Formula	Space group	Theory	Result
CdCsGdSe<sub>3</sub>	#63	r²SCAN0	volume of the unit cell 779.5 Å³; number of atoms in the cell 24; volume per atom 32.48 Å³
Ag<sub>3</sub>O	#162	r2SCAN meta-GGA	conventional cell volume 122.2 Å³; number of atoms in the cell 8
CoSe<sub>4</sub>Sr<sub>2</sub>	#62	r2SCAN meta-GGA	volume of the unit cell 727.2 Å³; number of formula units Z 4
orthorhombic aluminium tungstate	-	PBEsol, at 300 K with vibrations, on the crystal relaxed again in that	volume of the unit cell (68 atoms) 1064 Å³
Sc<sub>2</sub>O<sub>3</sub> (scandium(III) oxide)	#167	r2SCAN meta-GGA	unit-cell volume (hexagonal axes) 350.1 Å³; number of formula units Z 6
Cd2Zn2S3Se	Pmm2	DFT (PBEsol)	conventional cell volume 180.8 Å³; number of formula units Z 1
CrO<sub>9</sub>W<sub>2</sub>	#2	r²SCAN+rVV10	conventional cell volume 313.7 Å³; number of formula units Z 2
B<sub>3</sub>Re<sub>6</sub>Ta	#186	r2SCAN meta-GGA	cell volume V (20 atoms) 244.0 Å³
Se<sub>9</sub>Ta<sub>4</sub>	#38	r²SCAN+rVV10	cell volume V 642.7 Å³; number of formula units Z 2; volume per atom 24.72 Å³
SSc<sub>2</sub>Te	#123	PET-OMAD-S (machine-learned potential)	volume of the unit cell 84.19 Å³; number of formula units Z 1; volume per atom 21.05 Å³
La3AlCrSe7	P1	r²SCAN+rVV10	unit cell volume 612.0 Å³; number of formula units Z 2
CdHgSe<sub>3</sub>Zn	#44	DFT-LDA	cell volume V 308.4 Å³; number of atoms in the cell 12
Ge<sub>2</sub>HfO<sub>8</sub>Si	#6	MACE-MPA-0 (machine-learned potential)	volume of the conventional unit cell (12 atoms) 119.4 Å³
Ag<sub>2</sub>HgS<sub>4</sub>Si	#121	r2SCAN meta-GGA	conventional cell volume (Z = 2) 358.6 Å³
Ag<sub>5</sub>Cl<sub>2</sub>PS<sub>4</sub>	#38	LAK	cell volume (Z = 2) 554.5 Å³; volume per atom 23.11 Å³
Ca<sub>3</sub>Cu<sub>2</sub>Si<sub>2</sub>	#166	r2SCAN meta-GGA	unit cell volume (hexagonal axes) 511.1 Å³; number of atoms in the cell 21